Computed values

Sc3P2S (P-3m1), (01-12) facet by DFT (r2SCAN) → workfunction 3.37 eV
SnMgTb (I4/mmm), (101) facet, a half-occupied layer of Mg termination above Tb by DFT (r2SCAN) → workfunction 3.26 eV